DFT results

Within MACE-MPA-0 (machine-learned potential), Ti3ReNi2 (space group P4/mmm) is found to have a wavenumber of the lowest-lying optical phonon at the Brillouin zone centre (negative if imaginary) of 74.83 cm⁻¹. Ba2ZnMg (space group Imm2) (same cell size and shape as Ba2ZnAl) was studied in DFT-r2SCAN (remark: doubtful), where its average DOS within approximately ±0.2 eV of the Fermi level equals 0.940 states/eV per atom. Cs2CN2 (space group Immm) was studied in r2SCAN+rVV10, where its average Bader volume per Cs atom equals 37.8 Å³, its average Bader volume per C atom equals 6.2 Å³ and its average Bader volume per N atom equals 22.6 Å³. Within DFT-r2SCAN, BaFe2C2 (space group I4/mmm) is found to have a small-sphere absorption in water over the 400–700 nm range of 22 μm²/μm³ and a small-sphere absorption in water over the 700–1350 nm range of 6.4 μm²/μm³. Within DFT-r2SCAN, TaW8 (space group I4/mmm) is found to have a plasma energy ħω_p of 6.20 eV, a Fermi-surface rms average of vF of 8.04 ×10⁵ m/s, a bulk resistivity × electron mean free path of 11.0 ×10⁻¹⁶ Ω m², a min. plasma freq. of 6.05 eV, a Drude plasma energy (maximum over directions) of 6.49 eV and a figure of merit ρλ along the optimal transport axis of 9.91 ×10⁻¹⁶ Ω m². (C10H10N2)(C4O4) (space group P-1) was studied in r2SCAN+rVV10, where its hole mass mh at 6° off the b-axis equals 7.1 m₀ and its hole mass mh at 13 degrees from [10−1] equals 29 m₀. AuPd2Sn (space group P3m1) was studied in DFT-PBEsol, where its wavenumber of the lowest-lying optical phonon at the Brillouin zone centre (negative if imaginary) equals 48.53 cm⁻¹. Within r2SCAN+rVV10, C14H16Cl2N4O4 (space group C2/c) is found to have an average Bader volume per C atom of 8.7 Å³, an average Bader volume per H atom of 4.9 Å³, an average Bader volume per O atom of 15.1 Å³, an average Bader volume per N atom of 13.7 Å³ and an average Bader volume per Cl atom of 35.7 Å³. CoAuSn4 (space group P4/mmm) was studied in DFT-r2SCAN, where its DOS at EF equals 0.39 per eV per atom. Within r2SCAN shifted to the HSE06 gap, K3Sr2IrO6 (space group C2/m) is found to have a n (E ∥ b, λ = 589 nm) of 1.29, a refractive index for 589 nm light polarised parallel to the a-axis of 1.73 and a refractive index along c* at a wavelength of 589 nm of 2.12. Within DFT-r2SCAN, the 155Gd Mössbauer effect in RaCaGdBiO6 (space group C2/c) is found to have a Gd IS (vs. SmPd3 source) of 0.47 mm/s, a Gd quadrupole interaction eQV_zz of -4.41 mm/s, an EFG Vzz (Gd) of -10.0 ×10²¹ V/m² and a (Vxx − Vyy)/Vzz at the Gd site of 0.19. Within r2SCAN+rVV10 with HSE06 band edges, a NbFeSb (110)/MgTe2O5 (001) junction is found to have a VBM of NbFeSb relative to MgTe2O5 of 0.94 eV and a CBM of NbFeSb relative to MgTe2O5 of -1.07 eV. the PtGe2(100)/Ge(001) contact was studied in DFT-r2SCAN (remark: an idealized interface; this method failed its lab check), where its ΦBn equals 0.48 eV and its p-type Schottky barrier height equals -0.13 eV. Within DFT-r2SCAN, Sc8NSe4S3 (space group R-3m) is found to have an absorptive part of the interband relative permittivity at 0.5 eV of 55, an absorptive part of the interband relative permittivity at 0.75 eV of 26, an absorptive part of the interband relative permittivity at 1 eV of 22, an absorptive part of the interband relative permittivity at 1.25 eV of 16, an absorptive part of the interband relative permittivity at 1.5 eV of 13 and an absorptive part of the interband relative permittivity at 2 eV of 7.0. Within r2SCAN+rVV10, Bi4Sb2S9 (space group C2/c) is found to have an E_above_hull of 75 meV/atom, an E_coh of 3.23 eV per atom, a crystallographic density Dx of 5.46 g/cm^3 and a formation energy with SOC of -0.250 eV per atom. La5FeAg2 (space group Pbam) was studied in DFT-r2SCAN, where its DOS at EF equals 0.82 per eV per atom. Within DFT-r2SCAN, RhPd2In6 (space group P-3m1) is found to have a small-sphere absorption in water over the 400–700 nm range of 22 μm²/μm³ and a small-sphere absorption in water over the 700–1350 nm range of 2.7 μm²/μm³. Within r2SCAN+rVV10 shifted to the HSE06 gap, Ba2InAlTe5 (space group Cmc2_1) is found to have a refractive index for 589 nm light polarised parallel to the a-axis of 3.32, a n (E ∥ b, λ = 589 nm) of 3.14 and a refractive index nc at 589 nm of 2.92. Within r2SCAN+U, Cs2RbUF8 (space group I-4m2) is found to have a magnetic polarization J of 0.046 T. Within DFT-r2SCAN, Sc3AuAl3Sn2 (space group P-62m) is found to have a DOS at EF of 0.67 per eV per atom. Within rev-vdW-DF2, MgRh2CoC (space group P4/mmm) is found to have an E_f of -0.21 eV per atom. CeTiF6 (space group Immm) was studied in r2SCAN+U, where its me*[010] equals 4.2 m₀, its electron m* (∥ a) equals 28 m₀ and its electron effective mass along the c axis equals 37 m₀. C12H8INO2 (space group Fdd2) was studied in r2SCAN+rVV10 shifted to the HSE06 gap, where its theoretical offset of the absorption onset above the band gap equals 0.15 eV, its optical absorption edge at 10 μm⁻¹ (direct transitions only) equals 2.71 eV, its α_dir(589 nm) equals 0.00 per μm and its photovoltaic efficiency limit of a 0.5 μm film from direct optical transitions equals 7.5 %. The In_Cd defect in wurtzite cadmium(II) selenide (space group P6_3mc) was studied in DFT-HSE06 (remark: further charges may be stable), where its (+/0) charge transition level above the VBM equals 1.57 eV and its (+/0) charge transition level below the CBM equals 0.02 eV.